Simulation summary

We ran r²SCAN on hexagonal Mn₂PtAl (space group No. 194) and found that its magnetic moment is 4.77 μB/formula unit.
When tetragonal InAlSi₂Se₆ (space group No. 140) is calculated with r2SCAN+rVV10, the magnetic moment is 0.00 μB/formula unit.
When cubic UIrSb (space group No. 216) is calculated with r²SCAN (remark: another spin order may be lower), the magnetic moment is 2.00 μB/formula unit.
We ran PBE on tetragonal Ti₅Se₄ (space group No. 87) and found that its magnetic moment is 0.00 μB/formula unit.
When monoclinic Mg₂SnGeN₄ (space group No. 7) is calculated with r²SCAN, the magnetic moment is 0.00 μB/formula unit.
We ran r²SCAN on orthorhombic SnWO₄ and found that its magnetic moment is 0.00 μB/formula unit.
We ran r²SCAN on tetragonal BaNi₂P₂ (space group No. 139) and found that its magnetic moment is 0.00 μB/formula unit.
We ran vdW-DF2 on Zr3FeRh2 (space group P4/mmm) and found that its magnetic moment is 0.77 μB/formula unit.